Task: estimate the PET-OMat-S+D3(BJ) (machine-learned potential) result for MgGeO$_{3}$ [P4mm].
Answer: unit cell volume (5 atoms) 57.74 Å³